First-principles data

ZnZr2As (P21/m); DFT (r2SCAN); absorption of a small sphere in water (400 to 700 nm): 14 μm²/μm³; absorption of a small sphere in water (700 to 1350 nm): 6.1 μm²/μm³
non-crystalline tantalum titanium oxide (Ti/(Ta+Ti) = 0.31); r2SCAN with HSE06's shift (remark: a learned potential made the glass); calculated Tauc gap: 4.256 eV; refractive index at 633 nm: 2.220
EuLiRb2I6 (Fm-3m); r2SCAN+U; mean spins with what they induce (Eu): 6.08 μB
fcc thorium; DFT (r2SCAN); elastic constant (C11): 87.9 GPa; elastic constant (C12): 39.7 GPa; elastic constant (C44): 59.8 GPa; vs experiment: C11 = 77 GPa (single crystal, 298 K), C12 = 48.9 GPa (α, fcc, single crystal, 300 K, adiabatic), C44 = 47.8 GPa (cubic, single crystal, 300 K)
C9H10Cl2CuN2 (P-1); r2SCAN+rVV10; distance to the next valence band of its spin: 0.03 eV
rock-salt dysprosium monoselenide(111) slab, terminated by half a plane of Se over Dy; DFT (r2SCAN); work function: 4.3 eV
SnTeSe (C2/m), for T = 600 K; r2SCAN+rVV10; lattice thermal conductivity within one 100 nm grain (a): 0.63 W/(m K); lattice thermal conductivity within one 100 nm grain (b): 1.9 W/(m K); lattice thermal conductivity within one 100 nm grain (c): 1.8 W/(m K)
PtMnTe (R3m), -1% uniaxial deformation along [1-100]; DFT (r2SCAN); volume: 21 Å³/atom
Ba2GeTe5 (Pnma); r2SCAN+rVV10; mean Bader basin volume (Ba): 28.1 Å³; mean Bader basin volume (Ge): 20.6 Å³; mean Bader basin volume (Te): 41.4 Å³
ZnBa2Sb2 (Cmc21); r2SCAN+rVV10; rms displacement at 298 K (Ba, a): 0.109 Å; rms displacement at 298 K (Ba, b): 0.120 Å; rms displacement at 298 K (Ba, c): 0.129 Å; rms displacement at 298 K (Zn, a): 0.111 Å; rms displacement at 298 K (Zn, b): 0.138 Å; rms displacement at 298 K (Zn, c): 0.161 Å
CoRh4Ti5 (P4/mmm); DFT-PBEsol (remark: doubtful); largest spin moment on one atom: 0.180 μB
PtIn2 (111) [Fm-3m]/Ga2Te5 (100) [I4/m] interface; r2SCAN+rVV10; shortest distance across: 2.71 Å; interface dipole: -1.37 eV